Formula & Method & Remark & Work of separation W_sep [J/m²] \\
\hline
hexagonal zirconium diboride (11-20)/t-ZrO2(001) junction & r2SCAN+rVV10 & this method failed a lab check: work of separation & 2.34 \\